First-principles data

Fe$_3$MnP$_4$ (No. 6)
functional: DFT-r2SCAN
average Bader volume of Mn: 9.1 Å^3
average Bader volume of Fe: 9.4 Å^3
average Bader volume of P: 13.7 Å^3

Cu$_2$SrO$_3$(001) surface (No. 65), top layer a half-occupied layer of Sr, then Cu$_2$O$_3$, from the bulk band edges
functional: DFT-HSE06
surface IP: 2.81 eV

ScHfAl6 (P4/mmm)
functional: DFT-r2SCAN
ΔE$_f$: -0.45 eV per atom

Li$_6$MnV$_3$P$_6$O$_{24}$ (No. 1)
functional: r²SCAN+U
μ_0M_s: 0.26 T

C$_{12}$H$_{13}$ClN$_2$O (No. 31)
functional: r²SCAN+rVV10
effective electron mass in the c direction: 8.4 mₑ
electron m* (∥ a): 12 mₑ

Ga$_3$NPSb (No. 156), under an applied pressure of 2 GPa
functional: MACE-MPA-0 (machine-learned potential)
lowest ω$_{opt}$(Γ) (< 0 if imaginary): 37.24 cm⁻¹

Au$_2$Pd$_9$Sb (No. 123)
functional: DFT-r2SCAN
calculated E$_g$ (with SOC): 0.00 eV

InY$_3$P (No. 62)
functional: r²SCAN+rVV10
4d-projected local density of states at the Fermi level per eV per yttrium atom: 0.78
5s-projected local density of states at the Fermi level per eV per indium atom: 0.009
5p-projected local density of states at the Fermi level per eV per indium atom: 0.25
3p-projected local density of states at the Fermi level per eV per phosphorus atom: 0.050

chalcopyrite FeAgSe$_2$
functional: rVV10
remark: in its own antiferromagnetic order
net magnetization: 0.00 Bohr magnetons per atom

Zn$_3$PbS$_3$Te (No. 160)
functional: PET-OMat-S (machine-learned potential)
ΔE$_f$: -0.56 eV per atom

Al$_5$Zn$_{12}$Y$_2$ (No. 166)
functional: DFT-r2SCAN
B$_0$: 90 GPa

CsH (Pm-3m), +2% biaxial strain in the (111) plane
functional: DFT-HSE06
calculated E$_{gap}$: 3.56 eV
expt.: CsH (Fm-3m): band gap = 4.4 eV (at zero pressure)

Mg5B2 (I4/mcm)
functional: DFT-r2SCAN
volumetric mass density: 1.97 g/cm^3
decomposition energy ΔE$_d$ (compound minus competing phases): 278 meV atom⁻¹
cohesive energy of the solid: 2.79 eV per atom
Fermi-level density of states: 0.33 per eV per atom

FeRuZrGe (No. 216)
functional: B1WC
calculated direct gap E$_g$,dir: 1.250 eV

Mo$_2$La$_2$C$_3$ (No. 12), (100) in-plane biaxial strain of +1.5%
functional: PBEsol+DMFT
largest long-lived d-shell local moment in the paramagnetic state: 0.069 μB
maximum short-time (τ = 0) d-shell moment: 1.737 μB
effective mass enhancement: 1.057

NiBa$_2$Te$_3$O$_{12}$ (No. 166)
functional: DFT-HSE06
calculated E$_{gap}$: 2.85 eV